Computed values

compound, space group, functional, result
ruthenium diselenide, Pnnm, HSE06, unit cell volume (6 atoms) 107.9 Å³; volume per atom 17.98 Å³
Mn₂Ag, I4/mmm, r2SCAN, unit cell volume (6 atoms) 94.14 Å³
Cs₂SnCl₄Br₂, C2/m, LDA, unit cell volume 528.8 Å³; number of atoms in the cell 18
In₄Ga₂Sb₃As₃, P-4m2, SG4, unit cell volume 351.1 Å³; number of formula units Z 1
lead thiosilicate, P2₁/c, r2SCAN, unit cell volume (28 atoms) 723.8 Å³
Au₄InBi, R3, r2SCAN, "unit cell volume (hexagonal axes, 18 atoms) 374.8 Å³; volume per atom 20.82 Å³"
Hf₂VS₄Te₂, P3m1, r2SCAN+D3(BJ), unit cell volume 211.4 Å³; number of formula units Z 1
rubidium tetrafluoroaurate, P4/mmm, r2SCAN, unit cell volume 115.5 Å³; number of formula units Z 1